Calculated properties

compound & space group & case & theory & electronic specific heat coefficient [mJ/(mol K²)] & measured \\
\hline
RuRhCo6 & Pmm2 & - & PBEsol+DMFT & 96.00 & - \\
Cr4In & I4/m & - & PBEsol+DMFT & 17.070 & - \\
La2NiAl4Ge2 & I4/mmm & - & PBEsol+DMFT & 8.523 & - \\
VSn2S2Se4 & P3m1 & - & PBEsol+DMFT & 87.102 & - \\
Ir$_{4}$NiCu & P3m1 & lattice fixed to that of Co$_{4}$NiCu & PBEsol+DMFT & 11.664 & - \\
Pd$_{6}$NiBi & P4/mmm & - & PBEsol+DMFT & 28.208 & - \\
Nb$_{2}$AlC MAX phase & - & - & PBEsol+DMFT & 4.448 & Sommerfeld coefficient 6 mJ/(mol K²) (MAX phase, low-temperature heat capacity) \\
La2Ni2Al & Immm & - & PBEsol+DMFT & 10.395 & - \\